Computed values

Cu3MgGaGeO6 (space group C2, monoclinic) by r²SCAN -> volume of the unit cell 260.9 Å³, number of atoms in the cell 24, volume per atom 10.87 Å³